DFT results

We ran r2SCAN+U on KCrF4 (potassium chromium fluoride) (space group No. 123) and found that its net moment is 0.00 μB/atom.
When Ba2SnBr3Cl3 (space group No. 62) is calculated with HSEsol, the net moment is 0.00 μB/atom.
When BaSc2Cu7 intermetallic (space group No. 166) is calculated with r²SCAN, the net moment is 0.00 μB/atom.
When SrCaZr2O6 (strontium calcium zirconium oxide) (space group No. 11) is calculated with r²SCAN, the net moment is 0.00 μB/atom.
When YRe4B4 (space group P42/nmc) is calculated with r²SCAN, the net moment is 0.00 μB/atom.
When CeY2O5 (cerium yttrium oxide) (space group No. 8) is calculated with r²SCAN, the net moment is 0.00 μB/atom.
When Li2BeS2 (lithium beryllium sulfide) (space group No. 33) is calculated with GGA-PBE, the net moment is 0.00 μB/atom.
When PbYCuS3 (space group Cmcm) is calculated with HSE, the net moment is 0.00 μB/atom.